Computed values

orthorhombic K₂Li₂SeS [Imma] by LDA → unit cell volume (24 atoms) 508.8 Å³
BaMg5Au2 [Immm] by PBEsol → unit cell volume (16 atoms) 386.5 Å³
triclinic Mo₄S₆TeSe [P1] by rev-vdW-DF2 → conventional cell volume 230.8 Å³, number of formula units Z 1, volume per atom 19.23 Å³
orthorhombic NiGe (nickel germanide) [Pmmn] by PET-MAD-S 1.6 (machine-learned potential) → cell volume V 52.13 Å³, number of atoms in the cell 4